La2NiOsSi6 (No. 99)
functional: r2SCAN+rVV10
cell volume V (Z = 1): 175.1 Å³

Cr4AuGaC2 (P-6m2)
functional: r²SCAN
unit cell volume (8 atoms): 97.52 Å³

Sc2Pd3Au4 (C2/m)
functional: GGA-PBEsol
cell volume: 295.8 Å³
number of atoms in the cell: 18

Si3Ge5 (No. 215)
functional: GGA-PBE
cell volume V: 180.2 Å³
number of formula units Z: 1

UAgP (P63/mmc)
functional: GGA-PBE
unit cell volume: 120.4 Å³
number of formula units Z: 2

Tl2TeCl4Br2 (I4/mmm)
functional: vdW-DF-cx
unit-cell volume: 540.3 Å³
number of atoms in the cell: 18

Hf3Zn2C2 (No. 166)
functional: r²SCAN
volume of the conventional unit cell (hexagonal axes, Z = 3): 317.5 Å³

Ga2AsSb (P3m1)
functional: r²SCAN
unit-cell volume: 206.4 Å³
number of formula units Z: 2